* hexagonal Rb3TaSe5 (space group P6_3/m, no. 176): r2SCAN+rVV10 cell volume V (18 atoms) 543.1 Å³, volume per atom 30.17 Å³
* hexagonal LaPd2Ag3 (space group P6/mmm, no. 191): r2SCAN+rVV10 volume of the conventional unit cell 117.2 Å³, number of formula units Z 1, volume per atom 19.53 Å³
* La3Cr2AmV2O12 (space group P2): r2SCAN+U unit cell volume (Z = 1) 236.0 Å³, volume per atom 11.80 Å³
* trigonal YAlN2 (space group P3m1, no. 156): SevenNet-0 (machine-learned potential) unit cell volume (Z = 3) 175.7 Å³
* monoclinic KSbTeSe (space group P2_1/m, no. 11): vdW-DF-cx unit cell volume (Z = 2) 261.4 Å³
* tetragonal Na3AuPb4 (space group P-42m, no. 111): r2SCAN+rVV10 unit-cell volume (Z = 1) 274.8 Å³, volume per atom 34.35 Å³
* tetragonal SrCaTi2N4 (space group P4/nmm, no. 129): DFT (r2SCAN) unit cell volume (16 atoms) 223.7 Å³
* trigonal CoPd (space group P-3m1, no. 164): DFT (r2SCAN) volume of the unit cell (4 atoms) 52.32 Å³, volume per atom 13.08 Å³